DFT results

At the DFT-HSE06 level, BaCd₂As₂S₆ (space group Cmce, No. 64) shows a theoretical band-gap energy of 2.44 eV.